Simulation summary

Q: What does r2SCAN give for CaAu2Al3 (C2/m)?
A: The real part of the dielectric function at 633 nm is -8.0 and the imaginary relative permittivity (2nk) at 633 nm is 13.

Q: What does r2SCAN give for Co2Ni3Cu (P4/mmm)?
A: The real part of the dielectric function at 633 nm is -14 and the imaginary relative permittivity (2nk) at 633 nm is 23.

Q: What does r2SCAN give for Ti2Ni4GaAl (P4/mmm)?
A: The real part of the dielectric function at 633 nm is 12 and the imaginary relative permittivity (2nk) at 633 nm is 17.

Task: estimate the r2SCAN result for orthorhombic MnCoSi.
Answer: real part of the dielectric function at 633 nm 5.6 and imaginary relative permittivity (2nk) at 633 nm 25

Q: What does r2SCAN give for Ce6Mg23C (Fm-3m)?
A: The real part of the dielectric function at 633 nm is -10 and the imaginary relative permittivity (2nk) at 633 nm is 18.

Task: estimate the r2SCAN result for Sr2Mg4Sn3Bi (P-4m2).
Answer: real part of the dielectric function at 633 nm 16 and imaginary relative permittivity (2nk) at 633 nm 16

Q: What does r2SCAN give for LaYCu (I4mm)?
A: The real part of the dielectric function at 633 nm is -6.1 and the imaginary relative permittivity (2nk) at 633 nm is 15.

Task: estimate the r2SCAN result for VCrCoSi (F-43m).
Answer: real part of the dielectric function at 633 nm 12 and imaginary relative permittivity (2nk) at 633 nm 23

Q: What does r2SCAN give for RuTa3S6 (P6322)?
A: The real part of the dielectric function at 633 nm is 7.3 and the imaginary relative permittivity (2nk) at 633 nm is 9.2.

Q: What does r2SCAN give for SrAu4Al8Si (I4/mmm)?
A: The real part of the dielectric function at 633 nm is -0.12 and the imaginary relative permittivity (2nk) at 633 nm is 7.3.

Task: estimate the r2SCAN result for AuTi4S8 (F-43m).
Answer: real part of the dielectric function at 633 nm 5.2 and imaginary relative permittivity (2nk) at 633 nm 10

Task: estimate the r2SCAN result for Sr2PdGa4Ge3 (P-4m2).
Answer: real part of the dielectric function at 633 nm -2.0 and imaginary relative permittivity (2nk) at 633 nm 25

Task: estimate the r2SCAN result for La3Ir4Ge4 (Immm).
Answer: real part of the dielectric function at 633 nm 3.9 and imaginary relative permittivity (2nk) at 633 nm 17

Q: What does r2SCAN+rVV10 give for Ba2Pt (P-3m1)?
A: The real part of the dielectric function at 633 nm is -2.4 and the imaginary relative permittivity (2nk) at 633 nm is 7.5.

Q: What does r2SCAN give for CaAu (Cmcm)?
A: The real part of the dielectric function at 633 nm is -5.7 and the imaginary relative permittivity (2nk) at 633 nm is 6.7.

Q: What does r2SCAN give for Sc2Cu3Ga (R-3m)?
A: The real part of the dielectric function at 633 nm is -5.2 and the imaginary relative permittivity (2nk) at 633 nm is 12.